Simulation summary

- HfGaAl [P4/nmm]: r²SCAN volume of the conventional unit cell (Z = 2) 103.9 Å³
- diantimony tetroxide [Pna21]: r²SCAN volume of the conventional unit cell (24 atoms) 313.0 Å³
- In2AlNAs2 [I-4m2]: PET-MAD-S 1.6 (machine-learned potential) volume of the conventional unit cell (12 atoms) 261.3 Å³
- YZrCu3 [Cmcm]: r²SCAN volume of the conventional unit cell (Z = 4) 356.2 Å³, volume per atom 17.81 Å³
- strontium gallium tantalate [I4/m]: r²SCAN+U volume of the conventional unit cell 245.2 Å³, number of atoms in the cell 20
- AuZnGa4 [Pmn21]: PBEsol volume of the conventional unit cell (Z = 2) 208.3 Å³
- TaW3Ag2 [Cmmm]: r²SCAN volume of the conventional unit cell (Z = 2) 199.1 Å³
- In2SbBr [P-6m2]: rev-vdW-DF2 volume of the conventional unit cell 272.3 Å³, number of atoms in the cell 8, volume per atom 34.04 Å³
- InSiS3 [P-31m]: PET-OMat-S+D3(BJ) (machine-learned potential) volume of the conventional unit cell (10 atoms) 216.2 Å³
- CsTlCl4 [P21/c]: r²SCAN+rVV10 volume of the conventional unit cell 813.4 Å³, number of formula units Z 4, volume per atom 33.89 Å³
- InVO2F4 [P21/m]: r²SCAN+rVV10 volume of the conventional unit cell (32 atoms) 471.7 Å³
- Cu5CoPt2Ni6 [Cm]: EAM (force field) volume of the conventional unit cell (28 atoms) 322.7 Å³
- α-sodium trioxovanadate(V): r²SCAN+U volume of the conventional unit cell 554.4 Å³, number of formula units Z 8
- Ge5S4Te [R-3m]: r²SCAN+rVV10 volume of the conventional unit cell (hexagonal axes) 620.2 Å³, number of formula units Z 3
- Ni4SnSiO8 [F-43m]: r²SCAN volume of the conventional unit cell 572.4 Å³, number of atoms in the cell 56
- Ir6BeZnGa4 [P4mm]: r²SCAN volume of the conventional unit cell (12 atoms) 159.4 Å³
- PtTi9O20 [P21212]: r²SCAN volume of the conventional unit cell 617.4 Å³, number of atoms in the cell 60, volume per atom 10.29 Å³
- CsVTeO6 [P41]: r²SCAN volume of the conventional unit cell (Z = 4) 512.3 Å³
- MnFeCo4Ni4 [Pmm2]: MEAM (force field) volume of the conventional unit cell 112.1 Å³, number of formula units Z 1
- RuBe16Sn8Ge7As32 [P-4]: r²SCAN volume of the conventional unit cell 1341 Å³, number of atoms in the cell 64
- lithia [Pnma]: PBEsol volume of the conventional unit cell 91.17 Å³, number of atoms in the cell 12
- Pb4S2SeTe [R-3m]: r²SCAN volume of the conventional unit cell (hexagonal axes, 24 atoms) 701.9 Å³
- Ni7GaO12 [R3]: r²SCAN volume of the conventional unit cell (hexagonal axes) 542.4 Å³, number of atoms in the cell 60
- Rh2CdGe3 [Fmm2]: PET-MAD-S 1.6 (machine-learned potential) volume of the conventional unit cell (Z = 4) 397.3 Å³
- Na3AuRu4O12 [R3]: r²SCAN volume of the conventional unit cell (hexagonal axes, Z = 3) 740.4 Å³
- AgCrZrTe4 [P2/m]: SevenNet-l3i5 (machine-learned potential) volume of the conventional unit cell 199.3 Å³, number of atoms in the cell 7, volume per atom 28.47 Å³
- lithium orthogermanate [Cmcm]: SevenNet-0+D3(BJ) (machine-learned potential) volume of the conventional unit cell 344.2 Å³, number of formula units Z 4
- Li4SbBr [I41/a]: r²SCAN+rVV10 volume of the conventional unit cell (Z = 4) 556.8 Å³
- ZrNiSi2 [Pmn21]: MACE-MPA-0 (machine-learned potential) volume of the conventional unit cell 114.3 Å³, number of atoms in the cell 8, volume per atom 14.28 Å³
- Rb4H3Cl [Im-3m]: r²SCAN+rVV10 volume of the conventional unit cell 402.2 Å³, number of formula units Z 2
- CaAl2Si2-type BaMg2As2 [P-3m1]: PBEsol volume of the conventional unit cell (5 atoms) 132.7 Å³
- Mg6STe5 [P3m1]: LDA volume of the conventional unit cell 363.6 Å³, number of formula units Z 1, volume per atom 30.30 Å³